First-principles data

According to DFT (r2SCAN), orthorhombic La₂Ge₂Si [Cmcm, #63] has a mass per unit volume of 6.12 g/cm3, a formation energy with respect to competing phases of 46 meV per atom, a cohesive energy per atom of 4.86 eV per atom and a density of states at the Fermi energy of 0.45 per eV per atom.
At the DFT (PBEsol) level, monoclinic MoW₃V₆ [P2₁/m, #11] shows a mass per unit volume of 11.38 g/cm3, a formation energy with respect to competing phases of 5 meV per atom and a density of states at the Fermi energy of 1.09 per eV per atom.
According to DFT (r2SCAN), orthorhombic IrCu₄O₄ [Fmmm, #69] has a mass per unit volume of 8.55 g/cm3, a formation energy with respect to competing phases of 58 meV per atom, a cohesive energy per atom of 4.41 eV per atom and a density of states at the Fermi energy of 0.21 per eV per atom.
At the r2SCAN+D4 level, trigonal TiGaTeSeSCl [P3̄m1, #164] shows a mass per unit volume of 4.31 g/cm3.